DFT results

2H-BaNiO₃ in #194 by hybrid DFT (HSE06) => magnetic moment 0.00 μB per formula unit